According to r2SCAN+rVV10 with HSE06 band edges, Fddd Ag2SO4(111) on Fm-3m MgO(100) has a valence offset (film less substrate) of -0.0835 eV and a conduction offset (film less substrate) of -3.61 eV.